Calculations on Cl substituting for Te (site 4 of 4) in Sb4AsTe7 (P-3m1) (3.57% Cl) with r²SCAN+D3(BJ) yield a N(E) within ~0.4 eV of EF of 0.373 states/eV per atom. Calculations on La2NiHgO6 (No. 148) with rSCAN yield a hole effective mass (harmonic mean over directions) of 1.124 m_e.